According to r2SCAN, monoclinic Ag₂Cu₄La₃ [#12] has an energy above the convex hull of 22 meV per atom, a cohesive energy of 3.89 eV/atom, a total density of states (TDOS) at E_F of 0.63 per eV per atom, an unrenormalized Sommerfeld coefficient γ_0 of 13.32 mJ/(mol K²) and a density of 7.40 g/cc.
At the r2SCAN level, rhombohedral BZr₂ [#160] shows an energy above the convex hull of 47 meV per atom, a cohesive energy of 6.34 eV/atom, a total density of states (TDOS) at E_F of 0.59 per eV per atom, an unrenormalized Sommerfeld coefficient γ_0 of 4.17 mJ/(mol K²) and a density of 6.26 g/cc.
According to r2SCAN, orthorhombic BaRh₂Zn₃ [#63] has an energy above the convex hull of 0.0 meV per atom, a cohesive energy of 3.32 eV/atom, a total density of states (TDOS) at E_F of 0.36 per eV per atom, an unrenormalized Sommerfeld coefficient γ_0 of 5.16 mJ/(mol K²) and a density of 7.71 g/cc.
At the r2SCAN level, hexagonal BiIn₂Pd₆ [#189] shows an energy above the convex hull of 85 meV per atom, a cohesive energy of 3.91 eV/atom, a total density of states (TDOS) at E_F of 0.36 per eV per atom, an unrenormalized Sommerfeld coefficient γ_0 of 7.65 mJ/(mol K²), a density of 11.36 g/cc and a spin-orbit-corrected formation energy per atom of -0.372 eV/atom.
At the r2SCAN level, orthorhombic Al₈Ga₃Sr₃ [#71] shows an energy above the convex hull of 128 meV per atom, a cohesive energy of 3.28 eV/atom, a total density of states (TDOS) at E_F of 0.34 per eV per atom, an unrenormalized Sommerfeld coefficient γ_0 of 11.2 mJ/(mol K²) and a density of 3.73 g/cc.
At the r2SCAN level, orthorhombic AlHf₃N [#63] shows an energy above the convex hull of 0.0 meV per atom, a cohesive energy of 6.54 eV/atom, a total density of states (TDOS) at E_F of 0.46 per eV per atom, an unrenormalized Sommerfeld coefficient γ_0 of 5.45 mJ/(mol K²), a density of 11.52 g/cc and a spin-orbit-corrected formation energy per atom of -1.054 eV/atom. In experiments on AlHf3N (phase not stated), the density is 11.2 g/cm³ (ceramic).
At the r2SCAN level, SrTiPd6 [P4/mmm] shows an energy above the convex hull of 78 meV per atom, a cohesive energy of 4.41 eV/atom, a total density of states (TDOS) at E_F of 0.43 per eV per atom, an unrenormalized Sommerfeld coefficient γ_0 of 8.16 mJ/(mol K²) and a density of 9.65 g/cc.
At the r2SCAN level, VWIrPt [Pmmm] shows an energy above the convex hull of 61 meV per atom, a cohesive energy of 6.79 eV/atom, a total density of states (TDOS) at E_F of 0.49 per eV per atom, an unrenormalized Sommerfeld coefficient γ_0 of 4.64 mJ/(mol K²), a density of 17.91 g/cc and a spin-orbit-corrected formation energy per atom of -0.423 eV/atom.
At the r2SCAN level, orthorhombic N₅ScTi₄ [#71] shows an energy above the convex hull of 13 meV per atom, a cohesive energy of 6.65 eV/atom, a total density of states (TDOS) at E_F of 0.37 per eV per atom, an unrenormalized Sommerfeld coefficient γ_0 of 8.6 mJ/(mol K²) and a density of 5.19 g/cc.
At the r2SCAN level, Sr3MgCu3 [Cmcm] shows an energy above the convex hull of 66 meV per atom, a cohesive energy of 2.70 eV/atom, a total density of states (TDOS) at E_F of 0.46 per eV per atom, an unrenormalized Sommerfeld coefficient γ_0 of 7.63 mJ/(mol K²) and a density of 4.20 g/cc.
At the r2SCAN level, hexagonal La₂Mg₆Si₃ [#189] shows an energy above the convex hull of 23 meV per atom, a cohesive energy of 3.30 eV/atom, a total density of states (TDOS) at E_F of 0.13 per eV per atom, an unrenormalized Sommerfeld coefficient γ_0 of 3.4 mJ/(mol K²) and a density of 3.32 g/cc.
At the r2SCAN level, orthorhombic Co₁₄FeIr [#38] shows an energy above the convex hull of 42 meV per atom, a cohesive energy of 4.86 eV/atom, a total density of states (TDOS) at E_F of 0.66 per eV per atom, an unrenormalized Sommerfeld coefficient γ_0 of 24.6 mJ/(mol K²), a density of 10.04 g/cc and a spin-orbit-corrected formation energy per atom of 0.013 eV/atom.
According to r2SCAN, orthorhombic AgAu₆Mg₅ [#71] has an energy above the convex hull of 3 meV per atom, a cohesive energy of 3.19 eV/atom, a total density of states (TDOS) at E_F of 0.26 per eV per atom, an unrenormalized Sommerfeld coefficient γ_0 of 7.4 mJ/(mol K²), a density of 11.19 g/cc and a spin-orbit-corrected formation energy per atom of -0.527 eV/atom.
At the r2SCAN level, tetragonal GdSn₂Zn [#129] shows an energy above the convex hull of 23 meV per atom, a cohesive energy of 3.48 eV/atom, a total density of states (TDOS) at E_F of 0.36 per eV per atom, an unrenormalized Sommerfeld coefficient γ_0 of 3.40 mJ/(mol K²), a density of 8.10 g/cc and a spin-orbit-corrected formation energy per atom of -0.476 eV/atom.
At the r2SCAN level, cubic Fe₄La₃Si₄ [#217] shows an energy above the convex hull of 109 meV per atom, a cohesive energy of 4.90 eV/atom, a total density of states (TDOS) at E_F of 0.93 per eV per atom, an unrenormalized Sommerfeld coefficient γ_0 of 24.1 mJ/(mol K²) and a density of 6.01 g/cc.
At the r2SCAN level, tetragonal Fe₃TiV₂ [#123] shows an energy above the convex hull of 38 meV per atom, a cohesive energy of 4.79 eV/atom, a total density of states (TDOS) at E_F of 0.71 per eV per atom, an unrenormalized Sommerfeld coefficient γ_0 of 9.96 mJ/(mol K²) and a density of 6.75 g/cc.